Calculated properties

When hexagonal MoWMg$_{2}$N$_{4}$ in P-6m2, hexagonal is calculated with r2SCAN, the G is 208 GPa, the Young's modulus is 498 GPa, the negative ratio of transverse to axial strain is 0.19, the mass per unit volume is 8.26 g/cm³, the K is 271 GPa and the elastic anisotropy (universal index) is 0.09.
When rhombohedral BaLi$_{3}$NaB$_{6}$O$_{12}$ in R-3, rhombohedral is calculated with r2SCAN, the G is 35.8 GPa, the Young's modulus is 91.2 GPa, the negative ratio of transverse to axial strain is 0.27, the mass per unit volume is 3.03 g/cm³, the K is 66.6 GPa and the elastic anisotropy (universal index) is 0.21.
We ran r2SCAN on LaNi9Si2 in I41/amd and found that its G is 80.7 GPa, its Young's modulus is 210 GPa, its negative ratio of transverse to axial strain is 0.30, its mass per unit volume is 8.13 g/cm³, its K is 179 GPa and its elastic anisotropy (universal index) is 0.01.
When tetragonal Ga$_{3}$Co$_{4}$Cr$_{4}$ in I4/mmm, tetragonal is calculated with r2SCAN, the G is 102 GPa and the Young's modulus is 253 GPa.
When orthorhombic PdNi$_{2}$Fe$_{3}$ in Cmmm, orthorhombic is calculated with r2SCAN, the G is 77.2 GPa, the Young's modulus is 204 GPa, the negative ratio of transverse to axial strain is 0.32, the mass per unit volume is 9.01 g/cm³, the K is 187 GPa and the elastic anisotropy (universal index) is 1.7.
When SrPdGa3 in I4mm is calculated with r2SCAN, the G is 31.9 GPa, the Young's modulus is 83.2 GPa, the negative ratio of transverse to axial strain is 0.31, the mass per unit volume is 6.55 g/cm³, the K is 70.6 GPa and the elastic anisotropy (universal index) is 0.34.
We ran r2SCAN on Y3Ni2CuAl3 in P-62m and found that its G is 42.8 GPa, its Young's modulus is 112 GPa, its negative ratio of transverse to axial strain is 0.31, its mass per unit volume is 5.33 g/cm³, its K is 95.4 GPa and its elastic anisotropy (universal index) is 0.89.
When CsCl-type ruthenium monosilicide is calculated with LDA, the G is 122 GPa and the Young's modulus is 321 GPa.